At the r2SCAN level, Mn4GeP (space group No. 62) shows a mean atomic volume of 13.8 Å³/atom.
According to LDA, Na2Li2Ca4SbAsP2 (space group Pm) (remark: doubtful: it includes the strain energy of another functional's geometry) has a ΔE_mix vs. Pm NaLiCa2AsP and Pm NaLiCa2SbP of 1.658 meV per atom.
According to r2SCAN, Fe3PdAs8 (space group No. 10) has a NN Fe–As separation of 2.32 Å and a NN Pd–As separation of 2.51 Å.
According to r2SCAN, La4N3F (space group Cmmm) has an imaginary dielectric function ε2 (interband only) at 0.5 eV of 12, an imaginary dielectric function ε2 (interband only) at 0.75 eV of 15, an imaginary dielectric function ε2 (interband only) at 1 eV of 6.3, an imaginary dielectric function ε2 (interband only) at 1.25 eV of 2.8, an imaginary dielectric function ε2 (interband only) at 1.5 eV of 1.3 and an imaginary dielectric function ε2 (interband only) at 2 eV of 1.3.
According to r2SCAN+rVV10, AgGaSnSe4 (space group No. 82) has an E above hull of 11 meV per atom, an energy of cohesion of 3.40 eV per atom, a volumetric mass density of 5.44 g/cm3 and a formation energy per atom including spin-orbit coupling of -0.470 eV per atom. Experiment gives AgGaSnSe4 (tetragonal) a density of 5.419 g/cm³ (calculated from X-ray cell).
According to r2SCAN, Sc5MgCo4 (space group No. 123) has a ρλ product along the least favorable axis of 30.5 ×10⁻¹⁶ Ω m² and a transport spin polarisation of 73 %.
At the r2SCAN with HSE06 band edges level, an Al vacancy in K2LiAlP2 (space group No. 72) (remark: further charges may be stable) shows a (2-/3-) charge transition level above the VBM of 1.70 eV and a (2-/3-) charge transition level below the CBM of 0.94 eV.
At the r2SCAN level, CaLaAgAu (space group No. 216) shows an imaginary dielectric function ε2 (interband only) at 3 eV of 6.1 and an imaginary dielectric function ε2 (interband only) at 5 eV of 7.1.
At the r2SCAN+rVV10 level, CdBeBr4 (space group No. 112) shows an n-type DOS effective mass of 0.33 m_0, an electron effective density of states (Nc) at room temperature of 4.7e+18 cm^-3, a spacing of the two lowest CBs of 1.54 eV, an effective mass of a hole (m*h) of 3.8 m_0, a density-of-states mass md* for holes of 5.6 m_0 and an effective density of states in the valence band at room temperature of 3.3e+20 cm^-3.
At the r2SCAN level, Fe3Co (space group No. 2) shows a single-crystal elastic constant C44 of 97.2 GPa, a single-crystal elastic constant C55 of 99.6 GPa, a single-crystal elastic constant C66 of 117 GPa, a single-crystal elastic constant C14 of 7.7 GPa, a single-crystal elastic constant C15 of 25.1 GPa and a single-crystal elastic constant C16 of -3.1 GPa.
At the r2SCAN+rVV10 level, Cs2PbCl6 (space group No. 225) (T = 300 K) shows a 50% thermal conductivity accumulation frequency at 100 nm grain size of 30 cm^-1 and a 90% thermal conductivity accumulation frequency at 100 nm grain size of 74 cm^-1.
According to r2SCAN, NaClO4 (space group No. 62) (remark: has imaginary modes) has an optical permittivity ε_opt of 2.20, an index of refraction (n) of 1.48, a double refraction of 0.021, an electronic zero-frequency reflectivity R(0) of 0.038, an electronic polarisability of 5.21 Å³ per formula unit and an ωLO,max of 1224 cm^-1. Experimentally, NaClO4 (Cmcm) has a size of the birefringence of 0.012. Experimentally, NaClO4 (phase not stated) has a refractive index of 1.4617 (at 589 nm, orthorhombic, single index listed).
According to r2SCAN, LaNiGa2 (space group No. 166) has an imaginary dielectric function ε2 (interband only) at 0.5 eV of 78, an imaginary dielectric function ε2 (interband only) at 0.75 eV of 45, an imaginary dielectric function ε2 (interband only) at 1 eV of 28, an imaginary dielectric function ε2 (interband only) at 1.25 eV of 18, an imaginary dielectric function ε2 (interband only) at 1.5 eV of 12 and an imaginary dielectric function ε2 (interband only) at 2 eV of 12.
At the r2SCAN level, LaRu2Zn2C (space group No. 123) shows an absorption cross section per particle volume (C_abs/V) for a small sphere immersed in water, 400 to 700 nm of 16 μm²/μm³ and an absorption cross section per particle volume (C_abs/V) for a small sphere immersed in water, 700 to 1350 nm of 5.4 μm²/μm³.
According to r2SCAN with spin–orbit coupling, ZrNiGe (space group No. 62) (remark: The undoped crystal's own electrons and holes change the coefficient by 10 μV/K or more up to 10²¹ per cm³ at 300 K, up to 10²¹ at 600 K and up to 10²¹ at 900 K, and the second set's often at heavier doping and lower temperature too. Those values, of which some even have their sign reversed, hang on the overlap, and on giving electrons and holes the same relaxation time. HSE06 gives these bands no gap) has a thermoelectric power of the undoped crystal parallel to the a axis at room temperature of 7 μV K⁻¹, a thermoelectric power of the undoped crystal parallel to the a axis at 600 K of -11 μV K⁻¹, a thermoelectric power of the undoped crystal parallel to the a axis at 900 K of -33 μV K⁻¹, an intrinsic b-axis thermopower at room temperature of -30 μV K⁻¹, an intrinsic b-axis thermopower at 600 K of -24 μV K⁻¹ and an intrinsic b-axis thermopower at 900 K of -21 μV K⁻¹.
According to r2SCAN, ZrCu6In6 (space group No. 71) has a plasma frequency of 4.69 eV, a √⟨v_F²⟩ of 7.88 ×10⁵ m/s, an electrical resistivity times electron MFP of 18.6 ×10⁻¹⁶ Ω m², a minimum plasma energy ħω_p of 4.49 eV, an ωp,max of 4.97 eV and a resistivity–mean free path product along the best axis of 16.5 ×10⁻¹⁶ Ω m².